## AgCuAl (space group P3m1), in the PtCuAl lattice
DFT (PBEsol) results
e-ph resistivity at 300 K (I ∥ ab): 6.986 μΩ-cm
ρc (phonon-limited, 300 K): 5.696 μΩ-cm
electron-phonon mass enhancement parameter λ: 0.320
electron mean free path λ (300 K): 14.93 nm

## Ti₃CN (space group R3m)
PET-OMat-S (machine-learned potential) results
mean atomic volume: 11.7 Å^3/atom

## Cu2Ni3O5 (space group C2/m)
r2SCAN meta-GGA results
density: 6.77 g/cm3
E_compound − E_competing phases: 22 meV/atom
cohesive energy (E_coh): 4.58 eV/atom

## BaAcTeF₃ (space group P4/nmm)
HSE06 hybrid DFT results
theoretical smallest direct gap: 1.90 eV

## YbBe₂Si₂ (space group C2/m)
r2SCAN meta-GGA results
mean atomic volume: 14.3 Å^3/atom

## w-AlN, +2% (0001) biaxial strain, out-of-plane dimension fixed
DFT (PBEsol) results
hole eff. mass (directional harmonic avg.): 0.631 m_0
elastic strain energy: 12.75 meV/atom
mean in-plane stress (negative in compression): 9.473 GPa

## YBi₃Cl₁₂ (space group Im3̄m)
r2SCAN meta-GGA results
hole eff. mass (directional harmonic avg.): 0.255 m_0

## L11 PtCu, pressure: 5 GPa
r2SCAN meta-GGA results
mean atomic volume: 13.3 Å^3/atom

## Tl₄HgSeS₂ (space group C2/m)
HSE06 hybrid DFT results
theoretical smallest direct gap: 1.25 eV

## Tl₂SnTe₂ (space group Cm)
DFT-LDA results
formation enthalpy: -0.22 eV/atom

## defect chalcopyrite ZnGa₂Se₄
r2SCAN+D3 results
density: 5.21 g/cm3
E_compound − E_competing phases: -28 meV/atom
measured: density = 5.21 g/cm³ (defect chalcopyrite, structure uncertain)

## MnTcCl₆ (space group P312)
r2SCAN+U results
density: 2.90 g/cm3
E_compound − E_competing phases: -28 meV/atom